Calculated properties

r2SCAN+D4 gives In2Li2Se6Si (Cc) a cell volume V of 1115 Å³ and a number of formula units Z of 4.
PET-MAD-S 1.6 (machine-learned potential) gives Ba3K (Fm-3m) a unit-cell volume (16 atoms) of 1056 Å³.
GGA-PBEsol predicts that ordered Zr0.5Ti0.5O2 (Cmmm) has a unit cell volume (12 atoms) of 138.6 Å³.
HSE predicts that BO4Re (I41/amd) has a unit cell volume of 209.5 Å³, a number of formula units Z of 4 and a volume per atom of 8.730 Å³.
r²SCAN predicts that GdO28Sn2TaV8 (P21) has a volume of the conventional unit cell of 1366 Å³ and a number of atoms in the cell of 80.
GGA-PBEsol gives AlAsGa4Sb4 (R3m) a volume of the unit cell (hexagonal axes) of 825.0 Å³ and a number of atoms in the cell of 30.
PET-OMAD-S (machine-learned potential) predicts that IS4Ti2Y (P4/mmm) has a unit-cell volume (Z = 1) of 197.2 Å³.
rev-vdW-DF2 predicts that ordered In0.5Ga1.5Te5 (Cm) has a unit cell volume (28 atoms) of 921.1 Å³.